{"compound": "orthorhombic HgSnSe", "space_group": "Cmme", "system": "at 3 gigapascals", "method": "r2SCAN", "largest Hg–ligand distance in the first coordination shell [Å]": 3.434, "(V − V0)/V0 [%]": -8.211}
{"compound": "triclinic C₆H₁₆CoN₁₀O₈", "space_group": "P1̄", "method": "r2SCAN+rVV10", "hull distance [meV/atom]": 172, "crystal binding energy relative to isolated atoms [eV per atom]": 4.40, "mass density [g/cc]": 2.03}
{"compound": "L12 CoPt₃", "system": "+1.5% uniaxial deformation along [110]", "method": "PBEsol+DMFT", "largest long-lived d-shell local moment in the paramagnetic state [μB]": 1.764, "highest instantaneous on-site magnetic moment of the d electrons [μB]": 1.978}
{"compound": "monoclinic Ag₂Ga₂GeO₆", "space_group": "C2/m", "system": "at 3 gigapascals", "method": "PET-OMAD-S (machine-learned potential)", "lowest q = 0 optical phonon frequency ν_opt (minus sign if imaginary) [1/cm]": 65.20}
{"compound": "monoclinic Ba₂SrPuO₆", "space_group": "P2₁/c", "method": "r2SCAN+U", "absolute value of eQV_zz/h at the strontium nucleus [MHz]": 11.5, "highest NQR transition frequency for Sr [MHz]": 1.89}
{"compound": "tetragonal FeNi₂MgN", "space_group": "P4/mmm", "method": "r2SCAN", "lowest q = 0 optical phonon frequency ν_opt (minus sign if imaginary) [1/cm]": 137.3}
{"compound": "BaLaAgSe2S", "space_group": "Cmcm", "system": "at 300 K", "method": "r2SCAN+rVV10", "κL,a [W m-1 K-1]": 2.7, "lattice thermal conductivity along the b axis [W m-1 K-1]": 1.4, "κL along c [W m-1 K-1]": 1.9}
{"compound": "ThTi2O6", "space_group": "C2/c", "system": "electrons", "method": "HSE06 with spin–orbit coupling", "peak relaxation-time-normalized power factor at 300 K [×10¹⁰ W/(m K² s)]": 15, "peak relaxation-time-normalized power factor at 600 K [×10¹⁰ W/(m K² s)]": 17, "peak relaxation-time-normalized power factor at 900 K [×10¹⁰ W/(m K² s)]": 17}
{"compound": "film of SrGa₄ (103) on copper (111), lattice match 2", "method": "r2SCAN+rVV10", "ideal work of separation (W_sep) [J/m2]": 2.18, "shortest distance across the interface [Å]": 2.34, "ΔΦ (film relative to the substrate) [eV]": -0.908}
{"compound": "tetragonal Ti₄TaIn₃", "space_group": "I4/mmm", "method": "r2SCAN", "400–700 nm absorption cross section per volume of a sphere in water in the small-particle limit [μm²/μm³]": 14, "700–1350 nm absorption cross section per volume of a sphere in water in the small-particle limit [μm²/μm³]": 3.7}
{"compound": "glassy La₀.₆₇Si₀.₂₂Mg₀.₁₁O₁.₀₉₃N₀.₃₀₈", "method": "r2SCAN with HSE06's shift", "remark": "a learned potential made the glass", "calculated optical band gap (Tauc) [eV]": 3.60, "index of refraction (n) for 633 nm light": 2.090}
{"compound": "monoclinic NiSbTe₃", "space_group": "C2/m", "method": "r2SCAN+rVV10", "interband ε2 averaged over 800–2500 nm": 38}
{"compound": "monoclinic TlCu₃Se₂", "space_group": "C2/m", "method": "r2SCAN", "a [Å]": 14.90, "lattice constant b [Å]": 3.907, "lattice parameter c [Å]": 8.648, "mass density [g/cc]": 7.780, "mean NN distance [Å]": 2.550, "conventional-cell β [degrees]": 110.3}
{"compound": "D019 MoCo₃", "system": "300 K", "method": "r2SCAN", "frequency at which the normalised accumulated lattice thermal conductivity reaches 50% [1/cm]": 155, "frequency at which the normalised accumulated lattice thermal conductivity reaches 90% [1/cm]": 226}
{"compound": "monoclinic NaAc₂OsO₆", "space_group": "P2₁/c", "method": "r2SCAN", "hole effective mass along a direction 26° from [101] [m_e]": 2.6, "hole effective mass along the b axis [m_e]": 4.7, "hole effective mass along a direction 9° from [101̄] [m_e]": 7.0}
{"compound": "orthorhombic Th₂NiB₁₀", "space_group": "Pbam", "method": "r2SCAN", "width of the hyperbolic frequency range [eV]": 0.00, "interband ε2 averaged over 800–2500 nm": 23}
{"compound": "MgMn2Pt9", "space_group": "P4/mmm", "method": "HISS", "magnetization M [μ_B/atom]": 0.95}
{"compound": "monoclinic Rb₃Ca₂PaO₆", "space_group": "C2/m", "method": "r2SCAN", "number of 4p electrons per rubidium atom in filled states": 5.9, "rubidium 4p band centre (filled states only, valence band top at zero) [eV]": -10.12, "number of 6d electrons per protactinium atom in filled states": 1.7, "protactinium 6d band centre (filled states only, valence band top at zero) [eV]": -2.22, "number of 5f electrons per protactinium atom in filled states": 1.5, "protactinium 5f band centre (filled states only, valence band top at zero) [eV]": -1.05}
{"compound": "tetragonal RbK₂CdH₅", "space_group": "I4/mcm", "method": "r2SCAN with spin–orbit coupling", "magnitude of the valence-band spin splitting [meV]": 0.00, "linear-in-k valence-band spin-splitting parameter [eV Å]": 0.00, "spin splitting of the conduction band [meV]": 0.00, "conduction band spin splitting parameter αc [eV Å]": 0.00}
{"compound": "monoclinic Cm₂Cl₃", "space_group": "C2/m", "method": "r2SCAN+rVV10", "hole effective mass along the b axis [m_e]": 3.7, "m* of holes at 5° from the a-axis [m_e]": 3.8, "hole effective mass at 5 degrees from the direction perpendicular to the ab plane [m_e]": 22}
{"compound": "monoclinic LaBiSe₃", "space_group": "P2₁/m", "method": "r2SCAN+rVV10", "hull distance [meV/atom]": 43, "crystal binding energy relative to isolated atoms [eV per atom]": 4.33, "mass density [g/cc]": 6.64, "formation enthalpy with spin-orbit coupling [eV per atom]": -1.297}
{"compound": "triclinic C₁₁H₁₂FIN₄O₃", "space_group": "P1", "method": "r2SCAN+rVV10", "elastic constant C11 [GPa]": 22.0, "elastic constant C12 [GPa]": 8.5, "elastic constant C13 [GPa]": 18.1, "elastic constant C22 [GPa]": 20.8, "elastic constant C23 [GPa]": 8.7, "elastic constant C33 [GPa]": 38.9}
{"compound": "orthorhombic Cr₃RhIr₂", "space_group": "Imma", "method": "r2SCAN", "plasma frequency [eV]": 4.56, "rms band velocity at the Fermi level [×10⁵ m/s]": 3.09, "figure of merit ρ0λ [×10⁻¹⁶ Ω m²]": 8.26, "ωp,min [eV]": 4.33, "maximum plasma energy ħω_p [eV]": 4.70, "ρλ product along the best axis [×10⁻¹⁶ Ω m²]": 7.73}
{"compound": "orthorhombic Co₃Ru₃Al₅Ge", "space_group": "Cmmm", "system": "superlattice with 2/2 periodicity", "method": "MACE-MPA-0 (machine-learned potential)", "bulk modulus B [GPa]": 198}